DFT results

Within HSE06, Co_{Ga} in a-InGaZnO4 (site-averaged) (remark: this method failed its lab check; a learned potential made the glass) is found to have a charge-state transition level (+1/0) referenced to the VBM of 0.76 eV, a charge-state transition level (+1/0) under the CBM of 1.93 eV, a charge-state transition level (0/−1) referenced to the VBM of 2.20 eV and a charge-state transition level (0/−1) under the CBM of 0.49 eV.
Within DD-RSH-CAM, H_{i} in TaLi7O6 (#146) is found to have a charge-state transition level (+1/−1) referenced to the VBM of 5.68 eV and a charge-state transition level (+1/−1) under the CBM of 2.50 eV.
Within r²SCAN+rVV10 with HSE06 band edges, P vacancy in Mg2P2Se6 (R-3) is found to have a charge-state transition level (+1/0) referenced to the VBM of 1.69 eV, a charge-state transition level (+1/0) under the CBM of 1.31 eV, a charge-state transition level (0/−1) referenced to the VBM of 1.94 eV, a charge-state transition level (0/−1) under the CBM of 1.07 eV, a charge-state transition level (−1/−3) referenced to the VBM of 2.29 eV and a charge-state transition level (−1/−3) under the CBM of 0.72 eV.
Mg vacancy in Mg2TeSe (Cm) (site 2a at 0.23 0 0.74) was studied in r²SCAN+rVV10 with HSE06 band edges, where its charge-state transition level (−1/−2) referenced to the VBM equals 1.75 eV and its charge-state transition level (−1/−2) under the CBM equals 1.26 eV.
Within r²SCAN with HSE06 band edges, Hf_{La} in lanthanum hafnate pyrochlore is found to have a charge-state transition level (+1/0) referenced to the VBM of 4.84 eV, a charge-state transition level (+1/0) under the CBM of 1.14 eV, a charge-state transition level (0/−2) referenced to the VBM of 5.07 eV and a charge-state transition level (−2/−3) referenced to the VBM of 5.46 eV.
Sb vacancy in CaCuSb (P63/mmc) was studied in r²SCAN with HSE06 band edges (remark: further charges may be stable), where its charge-state transition level (−1/−2) referenced to the VBM equals 0.17 eV and its charge-state transition level (−1/−2) under the CBM equals 0.12 eV.
Zr_{i} in K2ZrB2O6 (#166) was studied in r²SCAN with HSE06 band edges (remark: further charges may be stable), where its charge-state transition level (+4/+3) referenced to the VBM equals 1.66 eV, its charge-state transition level (+4/+3) under the CBM equals 3.63 eV, its charge-state transition level (+3/+2) referenced to the VBM equals 2.58 eV, its charge-state transition level (+3/+2) under the CBM equals 2.72 eV, its charge-state transition level (+2/+1) referenced to the VBM equals 3.44 eV and its charge-state transition level (+2/+1) under the CBM equals 1.86 eV.
Cl_{O} in Cu3AgO2 (#166) was studied in r²SCAN with HSE06 band edges (remark: further charges may be stable), where its charge-state transition level (+1/0) referenced to the VBM equals 1.07 eV and its charge-state transition level (+1/0) under the CBM equals 0.88 eV.
Hf_{Ba} in ordered BaHf0.5Ti0.5O3 (#99) was studied in HSE06 (remark: further charges may be stable), where its charge-state transition level (+2/+1) referenced to the VBM equals 3.63 eV and its charge-state transition level (+2/+1) under the CBM equals 0.42 eV.
Cl_{O} in ordered In0.5Ga1.5O3 (#2) (Wyckoff site 2i, x = 0.24, y = 0.32, z = 0.4) was studied in r²SCAN with HSE06 band edges (remark: further charges may be stable), where its charge-state transition level (+1/0) referenced to the VBM equals 3.73 eV and its charge-state transition level (+1/0) under the CBM equals 0.03 eV.
Cr_{i} in cubic scandium oxide was studied in r²SCAN with HSE06 band edges (remark: further charges may be stable), where its charge-state transition level (+5/+4) referenced to the VBM equals 0.05 eV, its charge-state transition level (+5/+4) under the CBM equals 5.65 eV, its charge-state transition level (+4/+3) referenced to the VBM equals 0.57 eV and its charge-state transition level (+4/+3) under the CBM equals 5.12 eV.
H_{i} in magnesium orthosilicate (#36) was studied in DD-RSH-CAM, where its charge-state transition level (+1/−1) referenced to the VBM equals 5.60 eV and its charge-state transition level (+1/−1) under the CBM equals 3.10 eV.
Mg_{Y} in yttrium scandate (#73) (Wyckoff position 8e at (0, 0.25, 0.04)) was studied in HSE06, where its charge-state transition level (+2/+1) referenced to the VBM equals 0.56 eV, its charge-state transition level (+2/+1) under the CBM equals 5.08 eV, its charge-state transition level (+1/−1) referenced to the VBM equals 1.06 eV and its charge-state transition level (+1/−1) under the CBM equals 4.57 eV.
Cl_{O} in alpha-bismuth oxide (#14) (Wyckoff position 4e at (0.27, 0.55, 0.37)) was studied in HSE06, where its charge-state transition level (+1/−1) referenced to the VBM equals 2.76 eV and its charge-state transition level (+1/−1) under the CBM equals 0.61 eV.
Within HSE06, v_{O} in double perovskite barium indium tantalate (remark: further charges may be stable) is found to have a charge-state transition level (+2/+1) referenced to the VBM of 3.01 eV, a charge-state transition level (+2/+1) under the CBM of 2.87 eV, a charge-state transition level (+1/0) referenced to the VBM of 3.03 eV, a charge-state transition level (+1/0) under the CBM of 2.85 eV, a charge-state transition level (0/−1) referenced to the VBM of 5.08 eV and a charge-state transition level (0/−1) under the CBM of 0.80 eV.
Cu_{i} in molybdenite (molybdenum disulfide) (#194) was studied in HSE06, where its charge-state transition level (+1/0) referenced to the VBM equals 1.29 eV and its charge-state transition level (+1/0) under the CBM equals 0.16 eV.
Ti_{i} in w-aluminum nitride was studied in DD-RSH-CAM, where its charge-state transition level (+1/0) referenced to the VBM equals 5.55 eV, its charge-state transition level (+1/0) under the CBM equals 0.92 eV, its charge-state transition level (0/−1) referenced to the VBM equals 6.46 eV and its charge-state transition level (0/−1) under the CBM equals 0.01 eV.
Mo_{i} in molybdenum trioxide (#33) was studied in HSE06, where its charge-state transition level (+6/+5) referenced to the VBM equals 2.33 eV and its charge-state transition level (+6/+5) under the CBM equals 0.75 eV.
Within r²SCAN+rVV10 with HSE06 band edges, N on S's site in Cd4Te2SeS (I-42m) is found to have a charge-state transition level (0/−1) referenced to the VBM of 0.07 eV and a charge-state transition level (0/−1) under the CBM of 1.31 eV.
In_{Sn} in ilmenite SnTiO3 was studied in HSE06 (remark: further charges may be stable), where its charge-state transition level (0/−1) referenced to the VBM equals 0.27 eV and its charge-state transition level (0/−1) under the CBM equals 1.63 eV.
Vanadium incorporated on the Nb sublattice in double perovskite strontium aluminum niobate was studied in HSE06, where its charge-state transition level (+2/0) referenced to the VBM equals 0.51 eV, its charge-state transition level (+2/0) under the CBM equals 4.00 eV, its charge-state transition level (0/−1) referenced to the VBM equals 2.11 eV, its charge-state transition level (0/−1) under the CBM equals 2.40 eV, its charge-state transition level (−1/−2) referenced to the VBM equals 3.18 eV and its charge-state transition level (−1/−2) under the CBM equals 1.33 eV.
Within HSE06, v_{Bi} in GaBi25O39 (#1) (1a position with (x, y, z) = (0.25, 0.07, 0.58)) is found to have a charge-state transition level (+3/+2) referenced to the VBM of 0.13 eV, a charge-state transition level (+3/+2) under the CBM of 3.30 eV, a charge-state transition level (+2/0) referenced to the VBM of 1.34 eV, a charge-state transition level (+2/0) under the CBM of 2.08 eV, a charge-state transition level (0/−3) referenced to the VBM of 1.40 eV and a charge-state transition level (0/−3) under the CBM of 2.03 eV.
Within DD-RSH-CAM, v_{Se} in Mg3SeS2 (#71) (remark: further charges may be stable) is found to have a charge-state transition level (+2/+1) referenced to the VBM of 2.25 eV, a charge-state transition level (+2/+1) under the CBM of 1.52 eV, a charge-state transition level (+1/0) referenced to the VBM of 2.65 eV and a charge-state transition level (+1/0) under the CBM of 1.13 eV.
Within HSE06, C_{i} in a-LaAlO3 (site-averaged) (remark: this method failed its lab check; a learned potential made the glass) is found to have a charge-state transition level (+4/+3) referenced to the VBM of 3.32 eV, a charge-state transition level (+4/+3) under the CBM of 1.95 eV, a charge-state transition level (+3/+2) referenced to the VBM of 1.83 eV, a charge-state transition level (+3/+2) under the CBM of 3.44 eV, a charge-state transition level (+2/+1) referenced to the VBM of 3.58 eV and a charge-state transition level (+2/+1) under the CBM of 1.69 eV.